formula & space group & method & result \\
\hline
niobium vanadium boride Nb2V3B6 & Cmmm & DFT-r2SCAN & ħω_p (intraband, unscreened) 4.28 eV; minimum unscreened ħω_p over polarizations 3.86 eV; lowest plasmon energy ħω_pl 23.04 eV; opaque-surface solar absorptance α_sol 43 %; daylight transmittance of a 10 nm film 22 %; hyperbolic bandwidth 0.00 eV \\
intermetallic LaY3Cu4 & P4/mmm & DFT-r2SCAN & ħω_p (intraband, unscreened) 4.75 eV; lowest plasmon energy ħω_pl 11.95 eV; −ε_1/ε_2 at 633 nm 0.33; opaque-surface solar absorptance α_sol 40 %; daylight transmittance of a 10 nm film 44 %; hyperbolic bandwidth 0.00 eV \\
intermetallic Ag7Ga3 & C2/m & DFT-r2SCAN & ħω_p (intraband, unscreened) 6.99 eV; minimum unscreened ħω_p over polarizations 6.23 eV; lowest plasmon energy ħω_pl 9.50 eV; −ε_1/ε_2 at 633 nm 1.7; opaque-surface solar absorptance α_sol 18 %; daylight transmittance of a 10 nm film 28 % \\
intermetallic LaMg5Pt2 & Immm & DFT-r2SCAN & ħω_p (intraband, unscreened) 4.85 eV; minimum unscreened ħω_p over polarizations 4.37 eV; lowest plasmon energy ħω_pl 10.99 eV; −ε_1/ε_2 at 633 nm 1.0; opaque-surface solar absorptance α_sol 29 %; daylight transmittance of a 10 nm film 34 % \\
YIrGe & P4/nmm & DFT-r2SCAN & ħω_p (intraband, unscreened) 2.54 eV; minimum unscreened ħω_p over polarizations 2.45 eV; lowest plasmon energy ħω_pl 15.41 eV; opaque-surface solar absorptance α_sol 50 %; daylight transmittance of a 10 nm film 22 %; hyperbolic bandwidth 0.00 eV \\
intermetallic La3Cu8Ga3 & C2/m & DFT-r2SCAN & ħω_p (intraband, unscreened) 3.43 eV; minimum unscreened ħω_p over polarizations 2.84 eV; lowest plasmon energy ħω_pl 12.98 eV; −ε_1/ε_2 at 633 nm 0.28; opaque-surface solar absorptance α_sol 38 %; daylight transmittance of a 10 nm film 27 % \\
intermetallic Ti2Ni & I4/mcm & DFT-r2SCAN & ħω_p (intraband, unscreened) 2.24 eV; minimum unscreened ħω_p over polarizations 2.06 eV; lowest plasmon energy ħω_pl 16.42 eV; −ε_1/ε_2 at 633 nm 0.04; opaque-surface solar absorptance α_sol 40 %; daylight transmittance of a 10 nm film 21 % \\
intermetallic YMg5Pd & Cmcm & DFT-r2SCAN & ħω_p (intraband, unscreened) 4.20 eV; minimum unscreened ħω_p over polarizations 3.21 eV; lowest plasmon energy ħω_pl 11.16 eV; −ε_1/ε_2 at 633 nm 0.97; opaque-surface solar absorptance α_sol 25 %; daylight transmittance of a 10 nm film 26 % \\
lanthanum rhodium iridium boride La2Rh3Ir3B4 & P2/m & DFT-r2SCAN & ħω_p (intraband, unscreened) 4.40 eV; minimum unscreened ħω_p over polarizations 3.15 eV; lowest plasmon energy ħω_pl 12.89 eV; −ε_1/ε_2 at 633 nm 0.05; opaque-surface solar absorptance α_sol 45 %; daylight transmittance of a 10 nm film 27 % \\
palladium indium antimonide Pd3InSb2 & Cmcm & DFT-r2SCAN & ħω_p (intraband, unscreened) 4.89 eV; minimum unscreened ħω_p over polarizations 4.60 eV; lowest plasmon energy ħω_pl 11.52 eV; −ε_1/ε_2 at 633 nm 0.63; opaque-surface solar absorptance α_sol 32 %; daylight transmittance of a 10 nm film 29 % \\
intermetallic CoZnIn & Pmmm & DFT-r2SCAN & ħω_p (intraband, unscreened) 1.95 eV; minimum unscreened ħω_p over polarizations 1.75 eV; lowest plasmon energy ħω_pl 12.80 eV; −ε_1/ε_2 at 633 nm 0.11; opaque-surface solar absorptance α_sol 42 %; daylight transmittance of a 10 nm film 26 % \\
cobalt iridium germanide CoIr2Ge4 & C2/m & DFT-r2SCAN & ħω_p (intraband, unscreened) 4.16 eV; minimum unscreened ħω_p over polarizations 2.74 eV; lowest plasmon energy ħω_pl 20.06 eV; opaque-surface solar absorptance α_sol 51 %; daylight transmittance of a 10 nm film 26 %; hyperbolic bandwidth 0.00 eV \\
barium magnesium zinc antimonide Ba2MgZnSb4 & I-4m2 & r2SCAN+rVV10 & ħω_p (intraband, unscreened) 3.29 eV; minimum unscreened ħω_p over polarizations 0.20 eV; lowest plasmon energy ħω_pl 12.10 eV; opaque-surface solar absorptance α_sol 56 %; daylight transmittance of a 10 nm film 56 %; hyperbolic bandwidth 1.19 eV \\
intermetallic Zn2GaSn & I-42d & DFT-r2SCAN & ħω_p (intraband, unscreened) 6.39 eV; minimum unscreened ħω_p over polarizations 3.00 eV; lowest plasmon energy ħω_pl 13.14 eV; opaque-surface solar absorptance α_sol 28 %; daylight transmittance of a 10 nm film 10 %; hyperbolic bandwidth 0.47 eV \\
Pd2CaGeSi & P4/nmm & DFT-r2SCAN & ħω_p (intraband, unscreened) 5.40 eV; minimum unscreened ħω_p over polarizations 3.71 eV; lowest plasmon energy ħω_pl 13.73 eV; −ε_1/ε_2 at 633 nm 1.2; opaque-surface solar absorptance α_sol 29 %; daylight transmittance of a 10 nm film 41 % \\
lanthanum palladium germanide La2PdGe3 & Pmm2 & DFT-r2SCAN & ħω_p (intraband, unscreened) 2.89 eV; minimum unscreened ħω_p over polarizations 2.34 eV; lowest plasmon energy ħω_pl 13.27 eV; opaque-surface solar absorptance α_sol 48 %; daylight transmittance of a 10 nm film 25 %; hyperbolic bandwidth 0.00 eV \\
intermetallic WAl6 & Cmcm & DFT-r2SCAN & ħω_p (intraband, unscreened) 3.29 eV; minimum unscreened ħω_p over polarizations 3.10 eV; lowest plasmon energy ħω_pl 17.63 eV; opaque-surface solar absorptance α_sol 46 %; daylight transmittance of a 10 nm film 15 %; hyperbolic bandwidth 0.00 eV \\
intermetallic BaSrCa2Rh & P4/mmm & DFT-r2SCAN & ħω_p (intraband, unscreened) 2.77 eV; lowest plasmon energy ħω_pl 5.23 eV; −ε_1/ε_2 at 633 nm 0.25; opaque-surface solar absorptance α_sol 44 %; daylight transmittance of a 10 nm film 40 %; hyperbolic bandwidth 0.00 eV \\
lanthanum yttrium nickel germanide LaYNi2Ge2 & P-3m1 & DFT-r2SCAN & ħω_p (intraband, unscreened) 4.03 eV; minimum unscreened ħω_p over polarizations 2.91 eV; lowest plasmon energy ħω_pl 14.20 eV; −ε_1/ε_2 at 633 nm 0.62; opaque-surface solar absorptance α_sol 41 %; daylight transmittance of a 10 nm film 44 % \\
intermetallic La6Mg22Al & Fm-3m & DFT-r2SCAN & ħω_p (intraband, unscreened) 2.02 eV; lowest plasmon energy ħω_pl 10.84 eV; −ε_1/ε_2 at 633 nm 0.92; opaque-surface solar absorptance α_sol 30 %; daylight transmittance of a 10 nm film 26 %; mean interband ε″ (800–2500 nm) 57 \\
Y3PdTe2 & C2/m & r2SCAN+rVV10 & ħω_p (intraband, unscreened) 2.01 eV; minimum unscreened ħω_p over polarizations 1.85 eV; lowest plasmon energy ħω_pl 14.38 eV; opaque-surface solar absorptance α_sol 59 %; daylight transmittance of a 10 nm film 55 %; hyperbolic bandwidth 0.00 eV \\
Ta3CP & Cmcm & DFT-r2SCAN & ħω_p (intraband, unscreened) 4.97 eV; minimum unscreened ħω_p over polarizations 3.94 eV; lowest plasmon energy ħω_pl 22.47 eV; −ε_1/ε_2 at 633 nm 0.09; opaque-surface solar absorptance α_sol 38 %; daylight transmittance of a 10 nm film 27 % \\
intermetallic Mo2Ni & I4/mmm & DFT-r2SCAN & ħω_p (intraband, unscreened) 6.64 eV; minimum unscreened ħω_p over polarizations 4.85 eV; lowest plasmon energy ħω_pl 10.82 eV; −ε_1/ε_2 at 633 nm 0.16; opaque-surface solar absorptance α_sol 32 %; daylight transmittance of a 10 nm film 13 % \\
NbSe2S & P21/m & r2SCAN+rVV10 & ħω_p (intraband, unscreened) 4.82 eV; minimum unscreened ħω_p over polarizations 1.65 eV; lowest plasmon energy ħω_pl 20.33 eV; opaque-surface solar absorptance α_sol 56 %; hyperbolic bandwidth 0.98 eV \\
Ba3Pd2Au4 & C2/m & DFT-r2SCAN & ħω_p (intraband, unscreened) 3.50 eV; minimum unscreened ħω_p over polarizations 2.52 eV; lowest plasmon energy ħω_pl 7.65 eV; opaque-surface solar absorptance α_sol 57 %; daylight transmittance of a 10 nm film 41 %; hyperbolic bandwidth 0.00 eV \\
SrPdBi & P-6m2 & r2SCAN+rVV10 & ħω_p (intraband, unscreened) 4.58 eV; minimum unscreened ħω_p over polarizations 4.39 eV; lowest plasmon energy ħω_pl 1.67 eV; width of the transparency window above the plasmon 0.52 eV; opaque-surface solar absorptance α_sol 47 %; daylight transmittance of a 10 nm film 38 % \\
WMo & C2/m & DFT-r2SCAN & ħω_p (intraband, unscreened) 7.60 eV; lowest plasmon energy ħω_pl 10.79 eV; opaque-surface solar absorptance α_sol 36 %; daylight transmittance of a 10 nm film 15 %; hyperbolic bandwidth 0.00 eV; mean interband ε″ (800–2500 nm) 21 \\
intermetallic Ti2Ni2Sn & P4/mbm & DFT-r2SCAN & ħω_p (intraband, unscreened) 3.40 eV; minimum unscreened ħω_p over polarizations 2.21 eV; lowest plasmon energy ħω_pl 16.13 eV; opaque-surface solar absorptance α_sol 41 %; daylight transmittance of a 10 nm film 18 %; hyperbolic bandwidth 0.07 eV \\
Al2MnAsO8 & Cmmm & r2SCAN+U & ħω_p (intraband, unscreened) 1.53 eV; minimum unscreened ħω_p over polarizations 1.06 eV; lowest plasmon energy ħω_pl 1.14 eV; width of the transparency window above the plasmon 0.00 eV; opaque-surface solar absorptance α_sol 82 %; daylight transmittance of a 10 nm film 89 % \\
IrCu4Zn4 & I4/mmm & DFT-r2SCAN & ħω_p (intraband, unscreened) 5.95 eV; minimum unscreened ħω_p over polarizations 5.26 eV; lowest plasmon energy ħω_pl 14.30 eV; −ε_1/ε_2 at 633 nm 0.46; opaque-surface solar absorptance α_sol 31 %; daylight transmittance of a 10 nm film 23 % \\
NbV5Sb2 & P-4m2 & DFT-r2SCAN & ħω_p (intraband, unscreened) 1.90 eV; lowest plasmon energy ħω_pl 20.21 eV; −ε_1/ε_2 at 633 nm 0.06; opaque-surface solar absorptance α_sol 38 %; daylight transmittance of a 10 nm film 15 %; hyperbolic bandwidth 0.00 eV \\
Ca4SiAs & P4/mmm & DFT-r2SCAN & ħω_p (intraband, unscreened) 2.62 eV; minimum unscreened ħω_p over polarizations 2.53 eV; lowest plasmon energy ħω_pl 0.89 eV; width of the transparency window above the plasmon 0.54 eV; opaque-surface solar absorptance α_sol 70 %; daylight transmittance of a 10 nm film 54 % \\